Computed values

PBEsol gives the Sc-Pt-In compound ScPt6In (No. 123) a volume of the unit cell (Z = 1) of 125.4 Å³ and a volume per atom of 15.67 Å³. GFN1-xTB (tight binding) predicts that 4H-Ge has a volume of the unit cell of 195.0 Å³ and a number of atoms in the cell of 8. PBE predicts that GdTeS (No. 64) has a volume of the unit cell (Z = 8) of 669.1 Å³. r2SCAN+rVV10 predicts that C9H6CoN8O2 (C2) has a volume of the unit cell of 1084 Å³ and a number of formula units Z of 4. r2SCAN gives V2AlC MAX phase (P63/mmc) a volume of the unit cell (8 atoms) of 94.62 Å³ and a volume per atom of 11.83 Å³. PBEsol predicts that the iron cobalt silicide Fe2Co3Si3 (No. 38) has a volume of the unit cell of 165.3 Å³ and a number of atoms in the cell of 16. r2SCAN gives gamma-TiH (No. 131) a volume of the unit cell of 39.56 Å³ and a number of formula units Z of 2. r2SCAN predicts that the nickel gallium nitride Ni6Ga2N (No. 123) has a volume of the unit cell of 97.29 Å³ and a number of atoms in the cell of 9. rev-vdW-DF2 predicts that Sn8Se7S (No. 8) has a volume of the unit cell of 862.9 Å³ and a number of formula units Z of 2. GFN1-xTB (tight binding) predicts that SiC (No. 187) has a volume of the unit cell (Z = 1) of 19.55 Å³ and a volume per atom of 9.775 Å³. revTPSS gives BaGeF6 (No. 225) a volume of the unit cell of 679.6 Å³ and a number of formula units Z of 4. r2SCAN+U+rVV10 predicts that the zinc manganese fluoride ZnMnF5 (No. 15) has a volume of the unit cell of 352.5 Å³ and a number of formula units Z of 4. MACE-MPA-0 (machine-learned potential) predicts that Ta3TiCr2Pt2 (I4mm) has a volume of the unit cell (16 atoms) of 249.3 Å³ and a volume per atom of 15.58 Å³. PBEsol predicts that the Lu-Au-Ag compound LuAuAg (No. 107) has a volume of the unit cell (Z = 2) of 116.1 Å³. mBEEF predicts that SrPd2AsP3 (No. 44) has a volume of the unit cell (14 atoms) of 280.2 Å³ and a volume per atom of 20.01 Å³. r2SCAN+rVV10 gives K2Pt2In (C2/c) a volume of the unit cell (20 atoms) of 525.8 Å³ and a volume per atom of 26.29 Å³.